First-principles data

AgMg(110) in contact with LaAlO3(10−14)
functional: r2SCAN+rVV10 with HSE06 band edges
φ_Bn: 0.95 eV